Crystal; Symmetry; Case; Theory; Remark; Result
In1 Pd3; Pm-3m, No. 221; -1.5% biaxial strain in the (111) plane; MACE-MPA-0 (machine-learned potential); -; lowest zone-centre optic mode frequency (negative when imaginary) 103.5 cm⁻¹
glassy Nb5.8Te26.5O67.6; -; -; r2SCAN+rVV10; a learned potential made the glass; "ρ 5.423 g/cc; Young's modulus E 52.318 GPa; average cation coordination 4.394; average bond distance 1.973 angstrom; ΔE_f -1.454 eV/atom"
Br5 Ga1 In2 Pb1; Cmc2_1, No. 36; -; r2SCAN+rVV10; -; "calculated direct band gap 2.10 eV; calculated band gap in the presence of spin-orbit coupling 1.60 eV"
C4 Co1 K1 O4; C2/c, No. 15; -; r2SCAN; -; average electron effective mass 9.40 m₀